First-principles data

[r²SCAN] LiHfGe2 (#129): magnetic moment per atom = 0.00 μB per atom
[r²SCAN] Rb2PdF6 (#225): magnetic moment per atom = 0.00 μB per atom
[r2SCAN+rVV10] LiInUSe3 (P21/m): magnetic moment per atom = 0.00 μB per atom
[r²SCAN] TiMo2In (#131): magnetic moment per atom = 0.00 μB per atom